Computed values

HfZrI4Cl2 in C2, 1 + 1 superlattice
functional: r2SCAN+D3(BJ)
formation energy per atom: -1.56 eV atom⁻¹

PTeSe3 in P21/m
functional: r2SCAN+rVV10
formation energy per atom: 0.08 eV atom⁻¹

HfPa in P4/mmm, No. 123
functional: r2SCAN meta-GGA
formation energy per atom: 0.14 eV atom⁻¹

As₄Ba₃Pd₄ in C2/m, No. 12
functional: r2SCAN meta-GGA
formation energy per atom: -0.96 eV atom⁻¹